Simulation summary

1. La2Pd4GaP3 (P-4m2): r²SCAN Ga 4s PDOS per atom integrated over occupied states 1.2, mean energy of the filled gallium 4s states measured from the Fermi level -6.52 eV, Ga 4p PDOS per atom integrated over occupied states 2.0, mean energy of the filled gallium 4p states measured from the Fermi level -3.27 eV, P 3p PDOS per atom integrated over occupied states 3.6, mean energy of the filled phosphorus 3p states measured from the Fermi level -3.91 eV
2. Y$_2$AlGe$_2$ (P4/mbm, no. 127): r²SCAN Ge 4p PDOS per atom integrated over occupied states 3.0, mean energy of the filled germanium 4p states measured from the Fermi level -3.42 eV
3. Mg8IrPd2 (Immm): r²SCAN Ir 5d PDOS per atom integrated over occupied states 8.7, mean energy of the filled iridium 5d states measured from the Fermi level -2.16 eV, Pd 4d PDOS per atom integrated over occupied states 9.7, mean energy of the filled palladium 4d states measured from the Fermi level -3.28 eV
4. SrY$_6$OsBr$_{12}$ (R-3, no. 148): r2SCAN+rVV10 Y 4d PDOS per atom integrated over occupied states 1.8, mean energy of the filled yttrium 4d states measured from the Fermi level -3.39 eV, Os 5d PDOS per atom integrated over occupied states 7.0, mean energy of the filled osmium 5d states measured from the Fermi level -2.45 eV, Br 4p PDOS per atom integrated over occupied states 5.4, mean energy of the filled bromine 4p states measured from the Fermi level -5.21 eV
5. Sr$_2$CaGa$_2$Ge$_2$ (Immm, no. 71): r²SCAN Ga 4s PDOS per atom integrated over occupied states 1.1, mean energy of the filled gallium 4s states measured from the Fermi level -7.09 eV, Ga 4p PDOS per atom integrated over occupied states 2.6, mean energy of the filled gallium 4p states measured from the Fermi level -3.07 eV, Ge 4s PDOS per atom integrated over occupied states 1.5, mean energy of the filled germanium 4s states measured from the Fermi level -8.50 eV
6. CoMnTe$_2$ (P-4m2, no. 115): r2SCAN+rVV10 Co 3d PDOS per atom integrated over occupied states 7.7, mean energy of the filled cobalt 3d states measured from the Fermi level -2.65 eV, Mn 3d PDOS per atom integrated over occupied states 5.6, mean energy of the filled manganese 3d states measured from the Fermi level -3.16 eV, Te 5s PDOS per atom integrated over occupied states 1.9, mean energy of the filled tellurium 5s states measured from the Fermi level -11.60 eV
7. Y2Hf2Sn2N (I4/mmm): r²SCAN Sn 5p PDOS per atom integrated over occupied states 3.1, mean energy of the filled tin 5p states measured from the Fermi level -2.62 eV, N 2p PDOS per atom integrated over occupied states 4.1, mean energy of the filled nitrogen 2p states measured from the Fermi level -5.06 eV
8. NaTm(SO4)2 (P21/m): r²SCAN Tm 5d PDOS per atom integrated over occupied states 1.2, normalized first moment of the occupied Tm 5d projected density of states about the VBM -4.20 eV, S 3p PDOS per atom integrated over occupied states 1.2, normalized first moment of the occupied S 3p projected density of states about the VBM -6.27 eV, O 2p PDOS per atom integrated over occupied states 4.9, normalized first moment of the occupied O 2p projected density of states about the VBM -2.95 eV